MgV4O10·4H2O (P-1) / r²SCAN+U / ΔE_hull 0.0 meV per atom / density 2.61 g/cc
Cs2TlSbO4 (I-4) / r²SCAN+rVV10 / ΔE_hull 81 meV per atom / cohesive energy Ec 3.76 eV atom⁻¹ / density 5.74 g/cc / formation enthalpy with spin-orbit coupling -1.473 eV atom⁻¹
BiAmV2O8 (I-4m2) / r2SCAN meta-GGA / ΔE_hull 1 meV per atom / cohesive energy Ec 5.61 eV atom⁻¹ / density 6.60 g/cc / formation enthalpy with spin-orbit coupling -2.528 eV atom⁻¹
Tm2OS2 (P2_1/c) / r2SCAN meta-GGA (remark: 4f levels left out) / ΔE_hull 19 meV per atom / density 7.57 g/cc
Ba2YbCmO6 (Fm-3m) / r2SCAN meta-GGA / ΔE_hull 2 meV per atom / cohesive energy Ec 5.69 eV atom⁻¹ / density 8.18 g/cc / total magnetic moment 4 μB per formula unit / formation enthalpy with spin-orbit coupling -3.049 eV atom⁻¹
C10H8BrN (P21/c) / r²SCAN+rVV10 / ΔE_hull 238 meV per atom / cohesive energy Ec 5.11 eV atom⁻¹ / density 1.83 g/cc
PmSnSbO6 (P-31c) / r2SCAN meta-GGA (remark: 4f levels left out) / ΔE_hull 11 meV per atom / density 6.47 g/cc / formation enthalpy with spin-orbit coupling -2.318 eV atom⁻¹
Sm3CoAlS7 (P63) / r2SCAN meta-GGA (remark: 4f levels left out) / ΔE_hull 16 meV per atom / density 4.96 g/cc / net moment of the non-4f electrons 0.00 μB per formula unit